Calculated properties

Task: estimate the RS-DDH result for zinc-blende MgSe in F-43m.
Answer: calculated E_g^dir 4.195 eV
In experiments on it, the band gap is 4.05 eV (zinc blende, 300 K).